Simulation summary

| Crystal | Symmetry | Method | Result |
|---|---|---|---|
| Fe2UO6 | C2/m | r²SCAN | cell volume V 211.3 Å³; number of formula units Z 2; volume per atom 11.74 Å³ |
| CsRbK2Cl4 | P2/m | SCAN+rVV10 | unit-cell volume (8 atoms) 272.0 Å³ |
| Sr2Se3 | I41md | PET-OMat-S (machine-learned potential) | cell volume V (Z = 4) 578.1 Å³ |
| K4MgNp3O12 | Im-3m | r²SCAN | unit cell volume 592.4 Å³; number of formula units Z 2 |
| SrLaMn2O5 | P4/mmm | r2SCAN+U | unit cell volume 241.0 Å³; number of atoms in the cell 18 |
| SrMgAu2In2 | P-3m1 | optPBE-vdW | volume of the unit cell 149.4 Å³; number of formula units Z 1 |
| DyV3B4O12 | R32 | PBE+U | unit cell volume (hexagonal axes) 623.4 Å³; number of atoms in the cell 60; volume per atom 10.39 Å³ |
| TiTaAg2 | P4/mmm | PET-OMat-S (machine-learned potential) | cell volume V 69.58 Å³; number of atoms in the cell 4; volume per atom 17.40 Å³ |
| CdInAsS | R3m | GGA-PBEsol | volume of the unit cell (hexagonal axes, Z = 3) 318.2 Å³ |
| TlAl2TeBr5 | Pm | HSEsol | volume of the unit cell 626.9 Å³; number of atoms in the cell 18 |
| CdZn3SeS2Te | Cm | r²SCAN | unit cell volume (16 atoms) 382.4 Å³; volume per atom 23.90 Å³ |
| GaAl2 | P-3m1 | GGA-PBEsol | volume of the unit cell 49.53 Å³; number of atoms in the cell 3 |
| Cd5Ag | P-6m2 | PET-OMAD-S (machine-learned potential) | unit cell volume (Z = 1) 118.2 Å³ |
| NiPuO2(OH)4·2H2O | I4 | r2SCAN+rVV10 | unit-cell volume 283.3 Å³; number of atoms in the cell 36 |
| WMo2AlN4 | Cm | GGA-PBE | unit cell volume 200.3 Å³; number of atoms in the cell 16; volume per atom 12.52 Å³ |
| SrCaAgAu | Amm2 | r²SCAN | unit-cell volume 225.6 Å³; number of formula units Z 2 |
| Mn3Ga2Al | Cmmm | r2SCAN+rVV10 | unit cell volume 159.6 Å³; number of atoms in the cell 12 |
| PtPdSi | F-43m | SCAN | volume of the unit cell 179.4 Å³; number of formula units Z 4; volume per atom 14.95 Å³ |
| CoCu | C2/m | GGA-PBEsol | conventional cell volume 130.4 Å³; number of atoms in the cell 12 |
| NiLi6 | R-3m | r²SCAN | volume of the conventional unit cell (hexagonal axes, 21 atoms) 335.0 Å³; volume per atom 15.95 Å³ |
| Rb3CeSc2Se6 | C2/m | r2SCAN+rVV10 | cell volume V 697.7 Å³; number of formula units Z 2 |
| Ca2Ir3Pt6B5 | P3m1 | r²SCAN | unit cell volume (16 atoms) 236.3 Å³; volume per atom 14.77 Å³ |
| MgCuO2 | Amm2 | rev-vdW-DF2 | cell volume (Z = 2) 83.45 Å³ |
| MgZnTe2 | R3m | r2SCAN+rVV10 | unit cell volume (hexagonal axes) 735.8 Å³; number of formula units Z 6; volume per atom 30.66 Å³ |